## CsBiMgF6 (F-43m)
DFT-HSE06 results
unit-cell volume (Z = 4): 645.8 Å³

## NaCl-type LaSb
DFT-PBEsol results
unit-cell volume (Z = 4): 268.8 Å³

## Cs2RuP4O13 (P-1)
DFT-r2SCAN results
unit-cell volume (Z = 2): 636.8 Å³

## NaCl-type DyBi
r²SCAN+rVV10 results
unit-cell volume (8 atoms): 245.9 Å³
volume per atom: 30.74 Å³